ordered CaRu2BSn1.5Si0.5 in #107 by LDA -> cell volume V 404.2 Å³, number of atoms in the cell 24
monoclinic LuOF by GGA-PBEsol -> volume of the unit cell (Z = 4) 158.2 Å³